DFT results

- Y2Pd3AuSn4 (space group P-4m2): DFT (r2SCAN) Poisson ratio (ν) 0.41, ρ_calc 8.85 g/cm^3, bulk modulus 98.5 GPa